DFT results

Sc4Rh2CuZn [R-3m] by r²SCAN -> bulk modulus 116 GPa
monoclinic Na2PdF4 [No. 14], calculated at 300 K by r²SCAN -> frequency below which heat is carried in 100 nm grains (50%) 54 cm-1, frequency below which heat is carried in 100 nm grains (90%) 172 cm-1
Cu3VS4 (110) on a ZnTe (110) substrate by r2SCAN+rVV10 -> shortest distance across 2.37 Å
monoclinic Cs2Pt(CN)4Cl2 [No. 15] by r²SCAN -> hole mass (along c) 4.2 m_e, hole mass (along b) 10 m_e
cubic TiPtSi [No. 216], +1% equibiaxial strain in (001) by GW (G₀W₀@r2SCAN) -> computed band gap 1.28 eV
orthorhombic Ca2AlSi [No. 38], (010) slab, slab thickness = 6.6 Å by LDA -> surface energy 1.04 J/m2
Li2GeTeO6 [R3] by r²SCAN -> bulk over shear modulus 2.34, longitudinal sound speed 5.40 km/s, transverse sound speed 2.82 km/s, mean sound speed 3.15 km/s, Debye temperature 430 K, minimum lattice thermal conductivity 1.3 W/(m K)
tetragonal ordered TlI0.5Br0.5 [No. 123] by r2SCAN+rVV10 -> volume 39.3 Å³/atom